compound	symmetry	method	result
SrAgIn2	R3m	r2SCAN+SOC	unit cell volume (hexagonal axes) 344.0 Å³; number of formula units Z 3
GeSi3	P2/m	HSE	unit cell volume (8 atoms) 165.8 Å³
UCs2O2Br4	C2/m	r²SCAN	unit cell volume 706.7 Å³; number of formula units Z 2
Ca2AgTlBr6	R3	r2SCAN+rVV10	unit cell volume (hexagonal axes, 30 atoms) 955.2 Å³
Ge4SSe3	Cmc21	rev-vdW-DF2	unit cell volume 733.2 Å³; number of formula units Z 4
Al4ZnCu3Sr2	P-4m2	r²SCAN	unit cell volume 194.9 Å³; number of formula units Z 1; volume per atom 19.49 Å³
Ca2IrH5	I4mm	r²SCAN	unit cell volume 188.0 Å³; number of formula units Z 2; volume per atom 11.75 Å³
HfO2	P63/mmc	r²SCAN	unit cell volume (18 atoms) 481.0 Å³; volume per atom 26.72 Å³